Formula  Space group  Case  Theory  Result
Sr3Ni4Ge4  Immm  -  r²SCAN  mean energy of a set of vacancies 1.32 eV
NbMo₂O₆  P4₂/mnm  (110) surface  r²SCAN  surface ionization energy 5.2 eV
monoclinic TiS₃ (001)/cubic SrF₂ (111) interface  -  -  r2SCAN+rVV10  work of separation 0.30 J/m²; shortest distance across 3.13 Å; interface dipole -0.01 eV
Ba3Sr6Pt  R-3m  -  r²SCAN  field gradient Vzz (Ba) 2.70 ×10²¹ V/m²; field gradient's asymmetry (Ba) 0.20; quadrupole coupling size (Ba) 15.4 MHz; highest NQR line (Ba) 7.75 MHz
Pt₄Ag₂SeS₅  Cm  -  r²SCAN  transverse speed of sound in a polycrystal 1.613 km/s; elastic Debye temperature 201.9 K
Fr2NaMoF6  Fm-3m  -  r2SCAN+U  calculated least direct gap 4.73 eV; calculated band gap with spin-orbit coupling 4.62 eV
SrMgSn  Pnma  (100) surface, terminated by Sr over Mg  r²SCAN  work function 1.8 eV
K2PmSmTe4  P2/m  -  r2SCAN+rVV10  nearest neighbours (Sm–Te) 3.15 Å; nearest neighbours (Pm–Te) 3.16 Å; nearest neighbours (K–Te) 3.48 Å
orthorhombic ZnSnN2  Pna21  -  r²SCAN  calculated band gap 0.5 eV
WTiSi3C5  P3m1  -0.8% uniaxial strain along [11-20]  GGA-PBEsol  lowest optical phonon at the zone centre (negative if imaginary) 66.93 cm⁻¹
Co4SnS8  F-43m  -  r2SCAN shifted to the HSE06 gap  direct absorption at 589 nm 36 per μm; efficiency of an ideal solar cell 0.5 μm thick by direct absorption 32.1 %
V₄MoRh₅  P4/mmm  -  r²SCAN  nearest neighbours (V–Rh) 2.64 Å; nearest neighbours (Mo–Mo) 2.73 Å